InHHfF$_{6}$ [#1] was studied in HSE06 hybrid DFT, where its atomic volume equals 20.1 Å^3/atom.
Within r2SCAN meta-GGA, RuIr2 [Immm] is found to have an atomic volume of 14.0 Å^3/atom.
Sc$_{5}$S$_{6}$ [#12] was studied in r2SCAN meta-GGA, where its atomic volume equals 19.0 Å^3/atom.
Ga$_{3}$Ru$_{2}$NiSc$_{3}$ [#189] was studied in r2SCAN meta-GGA, where its atomic volume equals 16.1 Å^3/atom.